compound & space group & method & upper bound on (BH)_max from self-consistent r2SCAN [kJ/m³] & magnetisation μ_0M computed with the r²SCAN functional [T] \\
\hline
manganese bismuth antimonide (Mn₂BiSb) & P-6m2 & DFT (r2SCAN) & 190 & 0.98 \\